Calculated properties

PBEsol run on CdZr3N (Pmmm, orthorhombic) finished: volume of the conventional unit cell (5 atoms) = 90.34 Å³, volume per atom = 18.07 Å³